β-silver aluminum oxide was studied in DFT-r2SCAN (remark: signs depend on the cell's orientation), where its optical-phonon contribution to the Pockels tensor element r33 equals 1.83 pm/V, its optical-phonon contribution to the Pockels tensor element r23 equals -1.25 pm/V, its optical-phonon contribution to the Pockels tensor element r42 equals -0.60 pm/V, its optical-phonon contribution to the Pockels tensor element r51 equals -0.24 pm/V and its optical-phonon contribution to the Pockels tensor element r13 equals 0.20 pm/V.
InGa3N4 (space group P-43m) was studied in DFT-r2SCAN (remark: signs depend on the cell's orientation), where its optical-phonon contribution to the Pockels tensor element r41 equals 0.97 pm/V.
Within DFT-r2SCAN, AlGaSr2S5 (space group Cmc21, no. 36) (remark: signs depend on the cell's orientation) is found to have an optical-phonon contribution to the Pockels tensor element r13 of 0.58 pm/V, an optical-phonon contribution to the Pockels tensor element r51 of 0.17 pm/V, an optical-phonon contribution to the Pockels tensor element r42 of -0.78 pm/V, an optical-phonon contribution to the Pockels tensor element r23 of 0.50 pm/V and an optical-phonon contribution to the Pockels tensor element r33 of -0.03 pm/V.
Within DFT-r2SCAN, MgSrSF2 (space group P4mm, no. 99) (remark: signs depend on the cell's orientation) is found to have an optical-phonon contribution to the Pockels tensor element r13 of 1.10 pm/V, an optical-phonon contribution to the Pockels tensor element r51 of 0.62 pm/V and an optical-phonon contribution to the Pockels tensor element r33 of 0.18 pm/V.
Within DFT-r2SCAN, MoCu3O3F3 (space group R3, no. 146) (remark: signs depend on the cell's orientation) is found to have an optical-phonon contribution to the Pockels tensor element r33 of 12.7 pm/V, an optical-phonon contribution to the Pockels tensor element r13 of 4.97 pm/V, an optical-phonon contribution to the Pockels tensor element r51 of 2.07 pm/V, an optical-phonon contribution to the Pockels tensor element r22 of -0.85 pm/V, an optical-phonon contribution to the Pockels tensor element r41 of 1.32 pm/V and an optical-phonon contribution to the Pockels tensor element r11 of 0.90 pm/V.
BiNiLa (space group F-43m, no. 216) was studied in DFT-r2SCAN (remark: signs depend on the cell's orientation), where its optical-phonon contribution to the Pockels tensor element r41 equals -0.82 pm/V.
Within DFT-r2SCAN, AlTa3P6O24 (space group R3, no. 146) (remark: signs depend on the cell's orientation) is found to have an optical-phonon contribution to the Pockels tensor element r33 of 0.67 pm/V, an optical-phonon contribution to the Pockels tensor element r11 of 0.51 pm/V, an optical-phonon contribution to the Pockels tensor element r13 of -0.41 pm/V, an optical-phonon contribution to the Pockels tensor element r22 of -0.24 pm/V, an optical-phonon contribution to the Pockels tensor element r51 of -0.02 pm/V and an optical-phonon contribution to the Pockels tensor element r41 of -0.14 pm/V.
Within DFT-r2SCAN, InGe2NbO8 (space group I-4m2) (remark: signs depend on the cell's orientation) is found to have an optical-phonon contribution to the Pockels tensor element r51 of -3.73 pm/V and an optical-phonon contribution to the Pockels tensor element r13 of -0.26 pm/V.
ZrRuTe (space group F-43m) was studied in DFT-r2SCAN (remark: signs depend on the cell's orientation), where its optical-phonon contribution to the Pockels tensor element r41 equals -1.72 pm/V.
GaBiO3 (space group R3c, no. 161) was studied in DFT-r2SCAN (remark: signs depend on the cell's orientation), where its optical-phonon contribution to the Pockels tensor element r51 equals 8.61 pm/V, its optical-phonon contribution to the Pockels tensor element r33 equals 8.77 pm/V, its optical-phonon contribution to the Pockels tensor element r13 equals 8.09 pm/V and its optical-phonon contribution to the Pockels tensor element r22 equals 2.94 pm/V.
Within DFT-r2SCAN, ordered ZnTe0.5S0.5 (space group Cm, no. 8) (remark: signs depend on the cell's orientation) is found to have an optical-phonon contribution to the Pockels tensor element r11 of -0.18 pm/V, an optical-phonon contribution to the Pockels tensor element r23 of 0.38 pm/V, an optical-phonon contribution to the Pockels tensor element r42 of 0.31 pm/V, an optical-phonon contribution to the Pockels tensor element r53 of 0.21 pm/V, an optical-phonon contribution to the Pockels tensor element r31 of 0.15 pm/V and an optical-phonon contribution to the Pockels tensor element r51 of -0.12 pm/V.
Within r2SCAN and r2SCAN+rVV10, MgHgCd2S4 (space group I-42m) (remark: signs depend on the cell's orientation) is found to have an optical-phonon contribution to the Pockels tensor element r63 of -3.16 pm/V and an optical-phonon contribution to the Pockels tensor element r41 of -1.85 pm/V.
MoW2Se4S2 (space group P3m1, no. 156) was studied in r2SCAN and r2SCAN+rVV10 (remark: signs depend on the cell's orientation), where its optical-phonon contribution to the Pockels tensor element r33 equals 0.00 pm/V, its optical-phonon contribution to the Pockels tensor element r22 equals 0.03 pm/V, its optical-phonon contribution to the Pockels tensor element r51 equals -0.03 pm/V and its optical-phonon contribution to the Pockels tensor element r13 equals 0.00 pm/V.
Within r2SCAN and r2SCAN+rVV10, SrTeSe2 (space group Pmn21) (remark: signs depend on the cell's orientation) is found to have an optical-phonon contribution to the Pockels tensor element r33 of -28.7 pm/V, an optical-phonon contribution to the Pockels tensor element r13 of -26.5 pm/V, an optical-phonon contribution to the Pockels tensor element r51 of -17.3 pm/V, an optical-phonon contribution to the Pockels tensor element r23 of 9.01 pm/V and an optical-phonon contribution to the Pockels tensor element r42 of -1.65 pm/V.
Lu4Sr3O9 (space group R3, no. 146) was studied in DFT-r2SCAN (remark: signs depend on the cell's orientation), where its optical-phonon contribution to the Pockels tensor element r33 equals -2.39 pm/V, its optical-phonon contribution to the Pockels tensor element r11 equals 1.25 pm/V, its optical-phonon contribution to the Pockels tensor element r13 equals -0.53 pm/V, its optical-phonon contribution to the Pockels tensor element r51 equals -0.22 pm/V, its optical-phonon contribution to the Pockels tensor element r22 equals 0.09 pm/V and its optical-phonon contribution to the Pockels tensor element r41 equals 0.08 pm/V.
Within DFT-r2SCAN, K3VO8C (space group Cm, no. 8) (remark: signs depend on the cell's orientation) is found to have an optical-phonon contribution to the Pockels tensor element r51 of -1.71 pm/V, an optical-phonon contribution to the Pockels tensor element r11 of -0.96 pm/V, an optical-phonon contribution to the Pockels tensor element r31 of -1.00 pm/V, an optical-phonon contribution to the Pockels tensor element r13 of -0.71 pm/V, an optical-phonon contribution to the Pockels tensor element r42 of -1.12 pm/V and an optical-phonon contribution to the Pockels tensor element r23 of -1.08 pm/V.
Within DFT-r2SCAN, Na2C2O4N8·3H2O (space group C2, no. 5) (remark: signs depend on the cell's orientation) is found to have an optical-phonon contribution to the Pockels tensor element r41 of 1.39 pm/V, an optical-phonon contribution to the Pockels tensor element r52 of 1.27 pm/V, an optical-phonon contribution to the Pockels tensor element r61 of -0.63 pm/V, an optical-phonon contribution to the Pockels tensor element r43 of -1.29 pm/V, an optical-phonon contribution to the Pockels tensor element r22 of -0.30 pm/V and an optical-phonon contribution to the Pockels tensor element r63 of 0.40 pm/V.
ferroelectric LiNbO3 (space group R3c) was studied in DFT-r2SCAN (remark: signs depend on the cell's orientation), where its optical-phonon contribution to the Pockels tensor element r33 equals 22.0 pm/V, its optical-phonon contribution to the Pockels tensor element r51 equals 15.7 pm/V, its optical-phonon contribution to the Pockels tensor element r13 equals 7.99 pm/V and its optical-phonon contribution to the Pockels tensor element r22 equals 5.07 pm/V.
ordered Mg0.2Zn0.8Se (space group P3m1, no. 156) was studied in DFT-r2SCAN (remark: signs depend on the cell's orientation), where its optical-phonon contribution to the Pockels tensor element r33 equals 0.05 pm/V, its optical-phonon contribution to the Pockels tensor element r13 equals -0.18 pm/V, its optical-phonon contribution to the Pockels tensor element r51 equals -0.03 pm/V and its optical-phonon contribution to the Pockels tensor element r22 equals 0.10 pm/V.
Within DFT-r2SCAN, half-Heusler ZrFeTe (remark: signs depend on the cell's orientation) is found to have an optical-phonon contribution to the Pockels tensor element r41 of 1.25 pm/V.
GaCd2AgTe4 (space group I-42m, no. 121) was studied in r2SCAN and r2SCAN+rVV10 (remark: signs depend on the cell's orientation), where its optical-phonon contribution to the Pockels tensor element r41 equals 0.73 pm/V and its optical-phonon contribution to the Pockels tensor element r63 equals 0.31 pm/V.
Within r2SCAN and r2SCAN+rVV10, Sn4TeS3 (space group Pm) (remark: signs depend on the cell's orientation) is found to have an optical-phonon contribution to the Pockels tensor element r33 of -9.32 pm/V, an optical-phonon contribution to the Pockels tensor element r11 of 10.1 pm/V, an optical-phonon contribution to the Pockels tensor element r21 of 5.99 pm/V, an optical-phonon contribution to the Pockels tensor element r13 of -3.58 pm/V, an optical-phonon contribution to the Pockels tensor element r23 of -3.36 pm/V and an optical-phonon contribution to the Pockels tensor element r62 of 4.63 pm/V.
Ag3SiF7 (space group Cm, no. 8) was studied in DFT-r2SCAN (remark: signs depend on the cell's orientation), where its optical-phonon contribution to the Pockels tensor element r31 equals 2.54 pm/V, its optical-phonon contribution to the Pockels tensor element r11 equals 0.98 pm/V, its optical-phonon contribution to the Pockels tensor element r21 equals -0.81 pm/V, its optical-phonon contribution to the Pockels tensor element r23 equals 0.91 pm/V, its optical-phonon contribution to the Pockels tensor element r51 equals -0.84 pm/V and its optical-phonon contribution to the Pockels tensor element r53 equals -0.73 pm/V.
SrZnOS (space group Cmc21) was studied in DFT-r2SCAN (remark: signs depend on the cell's orientation), where its optical-phonon contribution to the Pockels tensor element r33 equals -0.86 pm/V, its optical-phonon contribution to the Pockels tensor element r23 equals -0.97 pm/V, its optical-phonon contribution to the Pockels tensor element r51 equals 0.50 pm/V, its optical-phonon contribution to the Pockels tensor element r13 equals 0.22 pm/V and its optical-phonon contribution to the Pockels tensor element r42 equals -0.33 pm/V.
Within r2SCAN and r2SCAN+rVV10, Y2In2SeS3 (space group P3m1) (remark: signs depend on the cell's orientation) is found to have an optical-phonon contribution to the Pockels tensor element r33 of -6.56 pm/V, an optical-phonon contribution to the Pockels tensor element r22 of -0.23 pm/V, an optical-phonon contribution to the Pockels tensor element r13 of 0.40 pm/V and an optical-phonon contribution to the Pockels tensor element r51 of -0.06 pm/V.